r2SCAN+rVV10 predicts that C13H10Cl2O3 in P-1 has an effective hole mass 18° away from the [11−1] direction of 3.1 m0, an effective hole mass 7° away from the [1−10] direction of 4.8 m0 and an effective hole mass 5° away from the [111] direction of 32 m0.
r2SCAN+rVV10 predicts that NaCa2SbCl8 in P2/m has an effective hole mass 19° away from the [101] direction of 0.84 m0, an effective hole mass 22° away from the [10−1] direction of 2.6 m0 and a hole effective mass along b of 4.2 m0.
DFT (r2SCAN) predicts that KYb2F7 in Cmmm has an effective mass of holes in the c direction of 7.1 m0, a hole effective mass along b of 36 m0 and an effective hole mass parallel to a of 40 m0.
DFT (r2SCAN) predicts that K2ZnO2 in Ibam has a hole effective mass along b of 3.1 m0, an effective mass of holes in the c direction of 6.4 m0 and an effective hole mass parallel to a of 12 m0.
DFT (r2SCAN) gives PmYNb2O8 in I-4 a hole effective mass in the ab plane of 2.4 m0 and an effective mass of holes in the c direction of 5.3 m0.
r2SCAN+U predicts that Cd2MnPaO6 in P-1 has a hole effective mass m_h* at 12° from the b* axis of 0.68 m0, an effective hole mass 11° away from the [10−1] direction of 4.5 m0 and an effective hole mass 7° away from the [101] direction of 9.0 m0.
r2SCAN+rVV10 predicts that BaCaZnP2 in Cmc21 has an effective mass of holes in the c direction of 0.33 m0, an effective hole mass parallel to a of 0.62 m0 and a hole effective mass along b of 1.8 m0.
r2SCAN+rVV10 predicts that C8H7BF3K in Pca21 has an effective hole mass parallel to a of 18 m0 and an effective mass of holes in the c direction of 23 m0.
r2SCAN+rVV10 predicts that Cs2LiMnS4 in Fddd has an effective mass of holes in the c direction of 6.6 m0, an effective hole mass parallel to a of 8.6 m0 and a hole effective mass along b of 14 m0.
r2SCAN+rVV10 gives Rb3P2Br9 in P-3m1 a hole effective mass in the ab plane of 2.2 m0 and an effective mass of holes in the c direction of 0.39 m0.
r2SCAN+U gives CuCoFeF6 in P4_2nm a hole effective mass in the ab plane of 13 m0 and an effective mass of holes in the c direction of 7.7 m0.
r2SCAN+rVV10 predicts that Cs3TlBr4 in P2/c has an effective mass of holes in the c direction of 3.1 m0, a hole effective mass perpendicular to the bc plane of 4.0 m0 and a hole effective mass along b of 4.2 m0.
r2SCAN+U predicts that MnCr2SnO6 in R3 has a hole effective mass in the ab plane of 11 m0 and an effective mass of holes in the c direction of 2.8 m0.
r2SCAN+rVV10 gives Sr5Al2As6 in Pbam an effective mass of holes in the c direction of 0.23 m0, a hole effective mass along b of 1.5 m0 and an effective hole mass parallel to a of 39 m0.
r2SCAN+rVV10 predicts that ZrSe2I2 in C2/m has a hole effective mass at 9° from the a* axis of 1.3 m0, a hole mass 9° off the c-axis of 2.5 m0 and a hole effective mass along b of 5.3 m0.
r2SCAN+rVV10 gives RbCaSbCl6 in P312 a hole effective mass in the ab plane of 14 m0 and an effective mass of holes in the c direction of 12 m0.
DFT (r2SCAN) predicts that NdBiO4 in P2/c has an effective hole mass 19° away from the [10−1] direction of 1.9 m0, an effective hole mass 22° away from the [101] direction of 4.8 m0 and a hole effective mass along b of 9.7 m0.
DFT (r2SCAN) predicts that lanthanum calcium borate in C2 has a hole effective mass at 34° from the c* axis of 32 m0 and a hole effective mass along b of 41 m0.
r2SCAN+rVV10 gives RbSrYCl6 in P-31c a hole effective mass in the ab plane of 23 m0 and an effective mass of holes in the c direction of 4.4 m0.
DFT (r2SCAN) gives Ba3MgPu2O9 in P-3m1 a hole effective mass in the ab plane of 8.1 m0.
r2SCAN+rVV10 gives C14H12N6O6Zn in P2_1/c an effective hole mass parallel to a of 3.1 m0 and a hole effective mass along b of 9.8 m0.
r2SCAN+rVV10 predicts that CsCu2IBrCl in P2_1/m has a hole mass 2° off the c-axis of 1.2 m0, a hole effective mass along b of 2.7 m0 and a hole effective mass at 2° from the a* axis of 30 m0.
DFT (r2SCAN) predicts that zircon-type thorium germanate has a hole effective mass in the ab plane of 0.76 m0 and an effective mass of holes in the c direction of 20 m0.
DFT (r2SCAN) gives Sr3Y2UN6 in C2/m an effective mass of holes at 16° to the a-axis of 2.9 m0, a hole effective mass along b of 4.0 m0 and a hole effective mass at 16° from the c* axis of 4.9 m0.